Computed values

Formula & Space group & System & Theory & Result \\
\hline
MoC & F-43m & - & DFT (LDA) & near-Fermi-level density of states (DOS, window half-width ≈ 0.2 eV) 0.628 states/eV per atom; mean magnitude of the group velocity on the Fermi surface 3.644 10⁵ m/s \\
KVNiAs2 & #119 & - & DFT-HSE06 & calculated smallest direct gap 0.87 eV \\
Sc4Mg5Zr & #123 & - & DFT-r2SCAN & principal EFG component V_zz at the Zr site 1.86 ×10²¹ V/m²; zirconium electric field gradient (EFG) asymmetry parameter 0.00; abs(C_Q) for Zr 7.93 MHz; highest zero-field quadrupole resonance frequency of the Zr nuclei 2.38 MHz \\
Fe3GaGe2 & P6/mmm & - & PBEsol+DMFT at 600 K with a fixed double counting & relative DMFT spectral weight of the magnetic ions at the poorer gap edge (taken as 0 for no gap or a gap set by a wide band) 0.00 % \\
CaAg3Ga2 & #65 & - & DFT-r2SCAN & bulk elastic modulus 76 GPa \\
CuInAu2Sn2 & #160 & - & HSEsol & calculated band-gap energy 0.00 eV \\
Ti3Au4Al2 & P-3m1 & - & DFT-r2SCAN & avg. Bader vol. (Ti) 11.2 Å³; avg. Bader vol. (Au) 24.0 Å³; avg. Bader vol. (Al) 9.8 Å³ \\
HfRu2Ir2Ga3 & #160 & - & r²SCAN+rVV10 & shear elastic modulus 106 GPa; elastic modulus 278 GPa \\
CaSc2Se4 & #10 & free carriers (electrons) & HSE06 + SOC & maximum power factor divided by relaxation time at 300 K with a Seebeck coefficient magnitude of at least 100 μV/K 6.8 ×10¹⁰ W/(m K² s) \\
MgRhAuIn & #99 & - & DFT-r2SCAN & NN Mg–Rh separation 2.75 Å; NN Rh–In separation 2.75 Å; NN Mg–Au separation 2.80 Å \\
MgPtAu & Cm & - & DFT-r2SCAN & electron occupation of the 5d subshell per platinum atom 9.3; centre of gravity of the occupied Pt 5d states with respect to the Fermi energy -2.97 eV; electron occupation of the 5d subshell per gold atom 9.8; centre of gravity of the occupied Au 5d states with respect to the Fermi energy -4.89 eV \\
Sr2CoN2 & #12 & - & r²SCAN shifted to the HSE06 gap & long-wavelength refractive index 2.59; ε_∞ 6.69; n(589 nm) 3.11; long-wavelength refractive-index anisotropy 0.526; birefringence (λ = 589 nm) 1.048; E_onset (direct absorption, α = 1/μm) 2.08 eV \\
Cs2NaAl3F12 & R-3m & electrons & HSE06 + SOC & S at carrier concentration 1e+18 cm⁻³ and T = 300 K -402 uV/K; S at carrier concentration 1e+19 cm⁻³ and T = 300 K -211 uV/K; S at carrier concentration 1e+20 cm⁻³ and T = 300 K -68 uV/K \\
FeGe2 & #140 & - & r²SCAN, with the LDA for the positron & positron bulk lifetime τ_b 127.4 ps \\
Hf4GaC3 & #194 & - & DFT-r2SCAN & Im ε_inter at ħω = 3 eV 11; Im ε_inter at ħω = 5 eV 8.3 \\
InAl3PSb3 & Pm & - & SevenNet-0 (machine-learned potential) & cell volume per atom 29.0 Å^3/atom \\